DFT results

Compound & Functional & Remark & Result \\
\hline
P63/mmc Pt2Si3(0001) on Fm-3m HgF2(111) & r2SCAN+rVV10 & this method failed a lab check: work of separation & work of separation (WoS) 2.33 J m-2 \\
cubic SrCl2(111)/cubic CdS(111)A stack & r2SCAN+rVV10 & - & work of separation (WoS) 0.442 J m-2; shortest interatomic distance across the interface 2.56 Å; interface dipole (ID) -0.0130 eV \\
R-3 ZnPtF6(11-20) on P42/mnm TiO2(100) & r2SCAN+rVV10 & - & work of separation (WoS) 0.912 J m-2; shortest interatomic distance across the interface 1.89 Å; interface dipole (ID) 0.589 eV \\
Au(001) deposited on WB(110) (α-MoB structure) & r2SCAN+rVV10 & - & interfacial cleavage energy 2.54 J m-2; metal–substrate work of adhesion W_a (not exceeding 2σ_metal) 2.54 J m-2; equilibrium wetting angle θ_eq 35 °; interfacial distance 1.88 Å \\
orthorhombic SrCaGe(001)/rhombohedral Al2O3(0001) stack & r2SCAN+rVV10 & - & work of separation (WoS) 2.03 J m-2; shortest interatomic distance across the interface 2.35 Å; interface dipole (ID) 1.25 eV \\
cubic Xe(110)/tetragonal CuGaS2(110) stack & r2SCAN+rVV10 & - & work of separation (WoS) 0.115 J m-2; shortest interatomic distance across the interface 3.77 Å; interface dipole (ID) -0.0871 eV \\
Im-3m Na(110) on P63/mmc Ta2AlC(0001) & r2SCAN+rVV10 & - & work of separation (WoS) 1.60 J m-2; shortest interatomic distance across the interface 3.06 Å; work function difference (Na minus Ta2AlC) -2.16 eV \\
Pm-3m YB6(110) on R-3m CaGa2As2(11-20) & r2SCAN+rVV10 & this method failed a lab check: work of separation & work of separation (WoS) 1.72 J m-2 \\
orthorhombic BaB2Se6(001)/hexagonal CaIn2P2(10-10) stack & r2SCAN+rVV10 & - & work of separation (WoS) 0.326 J m-2; shortest interatomic distance across the interface 2.61 Å; interface dipole (ID) 1.45 eV \\
cubic TmMg(100)/cubic Nb3Ge(100) stack & r2SCAN+rVV10 & - & work of separation (WoS) 3.30 J m-2; shortest interatomic distance across the interface 2.89 Å; work function difference (TmMg minus Nb3Ge) -0.53 eV \\
fcc Pd(111)/hexagonal Cr2AlC(0001) stack & r2SCAN+rVV10 & - & work of separation (WoS) 5.90 J m-2; shortest interatomic distance across the interface 2.53 Å; work function difference (Pd minus Cr2AlC) 0.73 eV \\
cubic CdF2(110)/rhombohedral GeTe(11-20) stack, coincidence cell 2 & r2SCAN+rVV10 & - & work of separation (WoS) 0.486 J m-2; shortest interatomic distance across the interface 1.96 Å; interface dipole (ID) -0.809 eV \\